First-principles data

## Mg₂Si in Fm-3m, uniaxially strained by -0.8% along [111]
DFT-PBE results
strain energy: 0.523 meV/atom
longitudinal stress in uniaxial tension (+) or compression (−): -0.950 GPa